[HSE06] Mg2GaSbN4 (Pmn21), Si on Sb's site (remark: further charges may be stable): transition level above valence band (+1/0) = 0.14 eV, transition level below conduction band (+1/0) = 2.50 eV, transition level above valence band (0/-1) = 0.89 eV, transition level below conduction band (0/-1) = 1.76 eV
[DD-RSH-CAM] rhombohedral Na8Si7O18 (R-3m), oxygen vacancy, site 18h at 0.08 0.92 0.09 (remark: The perfect crystal gains by a distortion that a defect or a carrier set off in another calculation, so it is probably unstable at 0 K, and these numbers are for the undistorted form): transition level above valence band (+2/+1) = 4.33 eV, transition level below conduction band (+2/+1) = 4.91 eV, transition level above valence band (+1/0) = 5.48 eV, transition level below conduction band (+1/0) = 3.76 eV, transition level above valence band (0/-1) = 8.43 eV, transition level below conduction band (0/-1) = 0.81 eV
[HSE06] tetragonal Zn3P2S8 (P-4n2), antisite zinc on the sulfur sublattice: transition level above valence band (+2/0) = 2.30 eV, transition level below conduction band (+2/0) = 1.15 eV, transition level above valence band (0/-1) = 2.81 eV, transition level below conduction band (0/-1) = 0.65 eV
[r2SCAN with HSE06 band edges] BaSb2O6 (P-31m), Si on Sb's site (remark: further charges may be stable): transition level above valence band (0/-1) = 2.27 eV, transition level below conduction band (0/-1) = 2.56 eV
[r2SCAN+rVV10 with HSE06 band edges] HgZn3Te4 (Pmn21), Al on Zn's site, site 2a at 0 0.83 0.5: transition level above valence band (+1/-1) = 1.44 eV, transition level below conduction band (+1/-1) = 0.20 eV
[HSE06] alpha-Al2O3, carbon–hydrogen defect pair (C_Al–H_i) (remark: C_Al–H_i(-4) can rearrange into a lower defect; some electrons of C_Al–H_i(-4) may be the host's own; C_Al–H_i(-4) may not be converged; the host may rearrange around C_Al–H_i(-3)): transition level above valence band (-3/-4) = 7.34 eV, transition level below conduction band (-3/-4) = 0.77 eV
[r²SCAN] wurtzite AlN (P63mc), yttrium–vacancy defect pair (Y_Al–V_N): transition level above valence band (+3/+2) = 0.23 eV, transition level above valence band (+2/+1) = 0.75 eV, transition level above valence band (+1/0) = 3.15 eV, transition level above valence band (0/-1) = 3.75 eV, transition level above valence band (-1/-2) = 4.63 eV
[r2SCAN+rVV10 with HSE06 band edges] K4ZnAs2 (R-3m), Ba on K's site, site 6c at 0 0 0.21: transition level above valence band (+1/0) = 1.37 eV, transition level below conduction band (+1/0) = 0.06 eV
[r2SCAN+rVV10 with HSE06 band edges] monoclinic BaBi2O4 (C2/m), potassium at the barium position (remark: further charges may be stable): transition level above valence band (0/-1) = 0.74 eV, transition level below conduction band (0/-1) = 2.98 eV
[r2SCAN+rVV10 with HSE06 band edges] triclinic As2Se3 (P-1), nitrogen at the selenium position, site 2i at 0.32 0.78 0.89 (remark: further charges may be stable): transition level above valence band (0/-1) = 0.36 eV, transition level below conduction band (0/-1) = 1.54 eV
[HSE06] K2Ag4S3 (C2/m), Cl on S's site, site 4i at 0.35 0 0.46: transition level above valence band (+1/0) = 0.86 eV, transition level below conduction band (+1/0) = 0.02 eV
[HSE06] amorphous GeO (atomic ratio Ge:O = 33.3:66.7), tantalum at the germanium position, mean over sites (remark: this method failed its lab check; a learned potential made the glass; the carrier often lies away from the defect): transition level above valence band (+1/0) = 4.74 eV, transition level below conduction band (+1/0) = 0.48 eV, transition level above valence band (0/-1) = 4.02 eV, transition level below conduction band (0/-1) = 1.21 eV, transition level above valence band (+1/-1) = 4.38 eV, transition level below conduction band (+1/-1) = 0.85 eV
[r2SCAN with HSE06 band edges] Mg6GeO8 (Fm-3m), Cl on O's site, site 24e at 0.23 0 0 (remark: further charges may be stable): transition level above valence band (+1/-1) = 5.10 eV, transition level below conduction band (+1/-1) = 1.08 eV
[HSE06] Bi14O16(SeO4)5 (C2), O vacancy, site 4c at 0.23 0.22 0.31 (remark: further charges may be stable): transition level above valence band (+2/0) = 2.71 eV, transition level below conduction band (+2/0) = 1.15 eV
[r2SCAN+rVV10 with HSE06 band edges] SrSn3S4 (Pm), N on S's site, site 1b at 0.82 0.5 0.46: transition level above valence band (0/-1) = 0.01 eV, transition level below conduction band (0/-1) = 1.08 eV
[HSE06] amorphous Zr2Al2O7, Pt on Al's site, mean over sites (remark: this method failed its lab check; a learned potential made the glass): transition level above valence band (-2/-3) = 3.68 eV, transition level below conduction band (-2/-3) = 1.59 eV, transition level above valence band (+1/-1) = 2.24 eV, transition level below conduction band (+1/-1) = 3.03 eV, transition level above valence band (-1/-3) = 3.92 eV, transition level below conduction band (-1/-3) = 1.36 eV
[r2SCAN with HSE06 band edges] BaSr2O3 (Immm), Ba vacancy: transition level above valence band (-1/-2) = 0.95 eV, transition level below conduction band (-1/-2) = 2.97 eV
[r2SCAN+rVV10 with HSE06 band edges] monoclinic C8H8Cu2N8 (P21/c), hydrogen vacancy, site 4e at 0.07 0.01 0.85 (remark: further charges may be stable): transition level above valence band (0/-1) = 2.71 eV, transition level below conduction band (0/-1) = 1.38 eV
[HSE06] cubic GaAs, arsenic–indium defect pair (As_Ga–In_Ga): transition level above valence band (+2/+1) = 0.50 eV, transition level below conduction band (+2/+1) = 0.85 eV, transition level above valence band (+1/0) = 0.86 eV, transition level below conduction band (+1/0) = 0.49 eV
[r2SCAN with HSE06 band edges] orthorhombic CaGeO3 perovskite, native germanium interstitial (remark: further charges may be stable): transition level above valence band (+4/+2) = 2.33 eV, transition level below conduction band (+4/+2) = 1.56 eV, transition level above valence band (+2/0) = 3.69 eV
[HSE06] monoclinic CaAl2SiO6 (Cc), nitrogen at the oxygen position, site 4a at 0.4 0.09 0.63 (remark: further charges may be stable): transition level above valence band (+2/+1) = 0.88 eV, transition level below conduction band (+2/+1) = 5.76 eV, transition level above valence band (+1/-1) = 2.06 eV, transition level below conduction band (+1/-1) = 4.58 eV
[r2SCAN with HSE06 band edges] stephanite (Ag5SbS4), silver vacancy, site 8b at 0.19 0.06 0.35: transition level above valence band (0/-1) = 0.04 eV, transition level below conduction band (0/-1) = 1.52 eV
[r2SCAN with HSE06 band edges] RbLiHfS3 (Cmcm), Mg on Li's site (remark: further charges may be stable): transition level above valence band (+1/0) = 2.50 eV, transition level below conduction band (+1/0) = 0.02 eV
[r2SCAN+rVV10 with HSE06 band edges] pyrite-type MgTe2, oxygen at the tellurium position: transition level above valence band (0/-1) = 0.39 eV, transition level below conduction band (0/-1) = 1.43 eV, transition level above valence band (-1/-2) = 0.88 eV, transition level below conduction band (-1/-2) = 0.94 eV
[HSE06] rhombohedral ZnInGaO4 (R3m), sodium at the indium position (remark: further charges may be stable): transition level above valence band (0/-1) = 0.71 eV, transition level below conduction band (0/-1) = 2.33 eV, transition level above valence band (-1/-2) = 0.92 eV, transition level below conduction band (-1/-2) = 2.12 eV
[HSE06] amorphous LaAlO (atomic ratio La:Al:O = 20:20:60), tellurium at the aluminum position, mean over sites (remark: this method failed its lab check; a learned potential made the glass): transition level above valence band (+3/+2) = 2.23 eV, transition level below conduction band (+3/+2) = 3.04 eV, transition level above valence band (+2/+1) = 0.99 eV, transition level below conduction band (+2/+1) = 4.28 eV, transition level above valence band (+1/0) = 3.61 eV, transition level below conduction band (+1/0) = 1.66 eV
[r2SCAN with HSE06 band edges] beta-Si3N4, tin at the silicon position: transition level above valence band (0/-2) = 4.25 eV, transition level below conduction band (0/-2) = 1.52 eV
[r2SCAN with HSE06 band edges] β-Li3PO4, lithium vacancy, site 2a at 0 0.16 0 (remark: further charges may be stable): transition level above valence band (0/-1) = 2.13 eV, transition level below conduction band (0/-1) = 5.88 eV
[DD-RSH-CAM] monoclinic La2Zr2O7 (C2/m), interstitial hydrogen: transition level above valence band (+1/-1) = 5.26 eV, transition level below conduction band (+1/-1) = 1.94 eV
[r2SCAN with HSE06 band edges] polar orthorhombic HfO2 (Pca21), interstitial iron (remark: further charges may be stable): transition level above valence band (+1/0) = 4.27 eV, transition level below conduction band (+1/0) = 1.81 eV, transition level above valence band (0/-1) = 4.41 eV, transition level below conduction band (0/-1) = 1.67 eV, transition level above valence band (-1/-2) = 5.35 eV, transition level below conduction band (-1/-2) = 0.74 eV
[PBE0] monoclinic Ga2O3, carbon–iron defect pair (C_O–Fe_Ga) (remark: the host may rearrange around C_O–Fe_Ga(+5); C_O–Fe_Ga(+5) may not be converged): transition level above valence band (+5/+3) = 2.25 eV
[HSE06] ZnGaAsS (R3m), S on As's site: transition level above valence band (+1/0) = 1.90 eV, transition level below conduction band (+1/0) = 0.02 eV